[r2SCAN+rVV10] BaMg2Sb2 in I4/mmm, no. 139, for T = 300 K: wavenumber below which modes carry 50% of the heat in a polycrystal with 100 nm grains = 66 cm^-1, wavenumber below which modes carry 90% of the heat in a polycrystal with 100 nm grains = 251 cm^-1
[MACE-MPA-0 (machine-learned potential)] TaTi2N3 in P63mc, no. 186: E_form = -1.3 eV/atom
[PBEsol+U] SrAl4O7 in C2/c, no. 15, Al-site Mn (site 1 of 2), sublattice concentration 1/8: net μ_spin per cell = 4 Bohr magnetons, largest local magnetic moment (spin contribution) = 3.802 Bohr magnetons
[r2SCAN] PdP2(110) in C2/c, no. 15, terminated by half a layer of P over Pd, from the bulk band edges: surface ionization energy = 4.7 eV